K₂MnW₃O₁₂ (space group R3̄m, rhombohedral)
functional: r2SCAN+U
⟨μ_spin(Mn)⟩ including induced moments: 3 Bohr magnetons

MgVSiO5 (space group Cc)
functional: r2SCAN+U
⟨μ_spin(V)⟩ including induced moments: 1 Bohr magnetons

CrPaO₄ (space group Pbcn, orthorhombic)
functional: r2SCAN+U
⟨μ_spin(Cr)⟩ including induced moments: 3 Bohr magnetons

MnCr₂VO₆ (space group P1, triclinic)
functional: DFT (r2SCAN)
⟨μ_spin(Mn)⟩ including induced moments: 4.6 Bohr magnetons
⟨μ_spin(V)⟩ including induced moments: 1.13 Bohr magnetons

Ni₄PtIn (space group F4̄3m, cubic)
functional: DFT (r2SCAN)
⟨μ_spin(Ni)⟩ including induced moments: 0.43 Bohr magnetons

α-VTeO₄
functional: r2SCAN+U+rVV10
⟨μ_spin(V)⟩ including induced moments: 1 Bohr magnetons

InRuF₆ (space group R3̄, rhombohedral)
functional: DFT (r2SCAN)
⟨μ_spin(Ru)⟩ including induced moments: 1 Bohr magnetons

Ruddlesden-Popper Sr₃Fe₂O₆
functional: DFT (r2SCAN)
⟨μ_spin(Fe)⟩ including induced moments: 4.68 Bohr magnetons

Ba₂TiIrO₆ (space group Fm3̄m, cubic)
functional: DFT (r2SCAN)
⟨μ_spin(Ir)⟩ including induced moments: 0.99 Bohr magnetons

Ti₂VAl₃ (space group Cmmm, orthorhombic)
functional: DFT (r2SCAN)
⟨μ_spin(V)⟩ including induced moments: 1.06 Bohr magnetons

BaMg₂MnSe₄ (space group Cmcm, orthorhombic)
functional: DFT (r2SCAN)
⟨μ_spin(Mn)⟩ including induced moments: 4.89 Bohr magnetons

layered LiFeO₂
functional: r2SCAN+U
⟨μ_spin(Fe)⟩ including induced moments: 5 Bohr magnetons

Li₂CuP₄O₁₂ (space group P1̄, triclinic)
functional: r2SCAN+U
⟨μ_spin(Cu)⟩ including induced moments: 1 Bohr magnetons

GdHBrF (space group R3̄m, rhombohedral)
functional: r2SCAN+rVV10
⟨μ_spin(Gd)⟩ including induced moments: 7 Bohr magnetons

NiSn(SO₄)₂ (space group C2/m, monoclinic)
functional: r2SCAN+U
⟨μ_spin(Ni)⟩ including induced moments: 2 Bohr magnetons

Rb₂Mn₂C₁₂O₁₂·2H₂O (space group P2₁/c, monoclinic)
functional: r2SCAN+rVV10
⟨μ_spin(Mn)⟩ including induced moments: 5 Bohr magnetons

LiMnFeF6 (space group P321)
functional: r2SCAN+U
⟨μ_spin(Mn)⟩ including induced moments: 5 Bohr magnetons

K₂AgPdF₆ (space group Fm3̄m, cubic)
functional: DFT (r2SCAN)
⟨μ_spin(Pd)⟩ including induced moments: 0.99 Bohr magnetons

CaMg₁₄NiO₁₆ (space group P4/mmm, tetragonal)
functional: DFT (r2SCAN)
⟨μ_spin(Ni)⟩ including induced moments: 1.93 Bohr magnetons

EuAgAs (space group P6₃/mmc, hexagonal)
functional: r2SCAN+U
⟨μ_spin(Eu)⟩ including induced moments: 6.99 Bohr magnetons

Ca3CoN3 (space group P63/m)
functional: DFT (r2SCAN)
⟨μ_spin(Co)⟩ including induced moments: 3.87 Bohr magnetons

MgNiFe₄O₈ (space group R3m, rhombohedral)
functional: DFT (r2SCAN)
⟨μ_spin(Ni)⟩ including induced moments: 1.96 Bohr magnetons

MnS₃O₉ (space group Cc, monoclinic)
functional: r2SCAN+U
⟨μ_spin(Mn)⟩ including induced moments: 5 Bohr magnetons

Zr₄CoZn (space group P4/mcc, tetragonal)
functional: DFT (r2SCAN)
⟨μ_spin(Co)⟩ including induced moments: 0.51 Bohr magnetons

Li₆FeBr₈ (space group I4/mmm, tetragonal)
functional: r2SCAN+U
⟨μ_spin(Fe)⟩ including induced moments: 4 Bohr magnetons

Sr4FeIrO8 (space group Cmmm)
functional: DFT (r2SCAN)
⟨μ_spin(Fe)⟩ including induced moments: 6.96 Bohr magnetons

Na₄CoTeO₆ (space group P2/c, monoclinic)
functional: r2SCAN+U
⟨μ_spin(Co)⟩ including induced moments: 3 Bohr magnetons

EuI₂ (space group Pnma, orthorhombic)
functional: r2SCAN+U
⟨μ_spin(Eu)⟩ including induced moments: 6.96 Bohr magnetons

SrCo(PO₄)₂ (space group C2/m, monoclinic)
functional: r2SCAN+U
⟨μ_spin(Co)⟩ including induced moments: 1 Bohr magnetons

RhF₄ (space group Fdd2, orthorhombic)
functional: DFT (r2SCAN)
⟨μ_spin(Rh)⟩ including induced moments: 1 Bohr magnetons

K2TcI2Cl4 (space group C2/m)
functional: r2SCAN+rVV10
⟨μ_spin(Tc)⟩ including induced moments: 3 Bohr magnetons

Cs₂VCl₄F₂ (space group C2/m, monoclinic)
functional: r2SCAN+U+rVV10
⟨μ_spin(V)⟩ including induced moments: 1 Bohr magnetons